When the interface between TaRh3 and BeTe (001) is calculated with r2SCAN, the interface energy is 1.07 J/m2.
When a neutral O vacancy (site 4 of 4) in NaLaNiWO6 [P21/m] (40-atom cell) is calculated with BEEF-vdW, the net magnetic moment of the simulation cell (spin only) is 6 μ_B and the largest atomic spin magnetic moment is 1.489 μ_B.
When ScGaAlN3 [Imm2] (P = 5 GPa) is calculated with HSE06, the calculated direct gap E_g,dir is 3.390 eV.
We ran SCAN on ZrIrCoAl [F-43m] (-1.2% isotropic strain within the (001) plane) and found that its D(E) averaged from about 0.2 eV below to about 0.2 eV above E_F is 0.239 states/eV per atom, its Fermi-surface average of v_F is 5.230 10⁵ m/s, its spin polarisation near the Fermi level is 99.79 % and its largest atomic spin magnetic moment is 1.372 μ_B.
We ran r2SCAN+rVV10 with HSE06 band edges on a film of MoTe2 (0001) (P6_3/mmc) on InSb (111)A (F-43m) and found that its valence band offset (MoTe2 relative to InSb) is -0.886 eV.
We ran r2SCAN on Hf3Ga [Cmcm] and found that its Fermi-level density of states g(E_F) in the presence of SOC is 0.97 per eV per atom.
We ran HSE06 on NaPuBr6 [R-3] and found that its calculated VBM–CBM gap is 1.4 eV.
We ran r2SCAN on Hf2W2N3 [Imm2] and found that its ΔE_f is -0.9 eV/atom.
We ran r2SCAN+rVV10 on C2H6O6P2Pu [P21/c] and found that its energy above hull (E_hull) is 35 meV/atom, its crystal binding energy relative to isolated atoms is 4.93 eV/atom, its density is 3.65 g/cm^3 and its formation energy with SOC is -1.567 eV/atom.
We ran r2SCAN on HfZrTiAg [P4mm] and found that its average net Bader charge per Hf atom is 0.16 e, its average net Bader charge per Zr atom is 0.34 e, its average net Bader charge per Ti atom is 0.54 e and its average net Bader charge per Ag atom is -1.04 e.
We ran LDA on MnCo3Pd2Ni2 [P-4m2] and found that its elastic tensor component C13 is 175.7 GPa, its elastic tensor component C33 is 288.3 GPa, its elastic tensor component C44 is 137.8 GPa, its largest atomic spin magnetic moment is 3.168 μ_B, its E_MCA (positive: easy axis, negative: easy plane) is 0.027 meV/atom and its MAE per unit volume (positive for easy-axis anisotropy) is 0.372 MJ/m³.
We ran r2SCAN+rVV10 on Sc3SBr4Cl3 [P3m1] and found that its NN Sc–S separation is 2.47 Å, its NN Sc–Cl separation is 2.50 Å and its NN Sc–Br separation is 2.65 Å.